- Ge$_{2}$Si (Imm2): r²SCAN50 calculated smallest direct gap 3.708 eV